Computed values

Task: estimate the PET-OMAD-S (machine-learned potential) result for hexagonal diamond Sn [P63/mmc].
Answer: unit cell volume 139.1 Å³ and number of atoms in the cell 4

Task: estimate the BEEF-vdW result for NiAs-type SnCu [P63/mmc].
Answer: unit cell volume 79.76 Å³ and number of formula units Z 2